Calculated properties

| Formula | Symmetry | Functional | Result |
|---|---|---|---|
| Na₃SbS₄ | #215 | GGA-PBEsol | volume of the conventional unit cell (8 atoms) 228.0 Å³ |
| ZnAs | Pbca | HSE06 | volume of the conventional unit cell (16 atoms) 314.9 Å³ |
| Au-Cu-Sn compound AuCu₂Sn | #40 | GGA-PBEsol | conventional cell volume 250.8 Å³; number of atoms in the cell 16; volume per atom 15.67 Å³ |
| Ba₃Sr₂Fe₃O₁₀(O₂) | #123 | r2SCAN+U | volume of the unit cell (Z = 1) 269.8 Å³ |
| Ni-Al compound NiAl₂ | #225 | GGA-PBEsol | unit cell volume 179.3 Å³; number of formula units Z 4; volume per atom 14.94 Å³ |
| 3R-CuAlO₂ | - | PET-OMAD-S (machine-learned potential) | unit cell volume (hexagonal axes) 119.1 Å³; number of atoms in the cell 12 |
| SnSeTe | #1 | rev-vdW-DF2 | unit-cell volume (Z = 4) 338.3 Å³ |
| cesium sodium manganese fluoride (Cs₂NaMn₃F₁₂) | #148 | GGA-PBE | volume of the conventional unit cell (hexagonal axes) 938.5 Å³; number of formula units Z 3 |
| zirconium tantalum tin carbide (Zr₂TaSn₂C₂) | #166 | r²SCAN | unit cell volume (hexagonal axes) 353.6 Å³; number of atoms in the cell 21 |
| tantalum zirconium molybdenum carbide (Ta₂Zr₃MoC₆) | #156 | PET-OMAD-S (machine-learned potential) | unit cell volume 139.1 Å³; number of formula units Z 1 |
| BeCd₄Se₂Te₃ | #8 | r2SCAN+rVV10 | volume of the conventional unit cell (20 atoms) 585.4 Å³; volume per atom 29.27 Å³ |
| La-Rh compound LaRh₃ | #221 | GGA-PBE | unit cell volume 70.84 Å³; number of atoms in the cell 4; volume per atom 17.71 Å³ |
| potassium rubidium tin oxide (KRbSn₂O₃) | #166 | r²SCAN | conventional cell volume (hexagonal axes, Z = 3) 470.6 Å³ |
| Mg₅Nb₂Se₄Cl₈ | #164 | r2SCAN+rVV10 | volume of the conventional unit cell 404.7 Å³; number of formula units Z 1 |
| Rb2TlBiCl6 | Fm-3m | PET-OMAD-S (machine-learned potential) | cell volume 1433 Å³; number of formula units Z 4 |
| FeH3 | Pm-3m | rMS-RPBEl | cell volume V (Z = 1) 17.71 Å³; volume per atom 4.428 Å³ |
| γ''-NbNi₃ | - | GGA-PBEsol | unit-cell volume 95.13 Å³; number of formula units Z 2; volume per atom 11.89 Å³ |
| Sc₃Te₂Se | #164 | HSE06 | unit-cell volume (6 atoms) 140.5 Å³ |
| Cd₃Zn₂Se₄S | #44 | r2SCAN+rVV10 | unit cell volume 503.8 Å³; number of formula units Z 2 |
| Sc-Ta-Ga compound ScTa₂Ga₄ | #139 | r2SCAN+rVV10 | volume of the unit cell (Z = 2) 237.2 Å³ |
| PdCm2O4 | Cmce | r²SCAN | cell volume 397.0 Å³; number of atoms in the cell 28 |
| orthorhombic Sb₂Se₃ | - | r2SCAN+D3(BJ) | unit cell volume 554.2 Å³; number of atoms in the cell 20 |
| Ru-Co-Ni compound RuCo₄Ni₂ | #8 | GGA-PBEsol | unit cell volume 151.7 Å³; number of atoms in the cell 14 |
| La-Pt compound La₂Pt | #62 | PET-OMat-S (machine-learned potential) | cell volume V (12 atoms) 349.5 Å³ |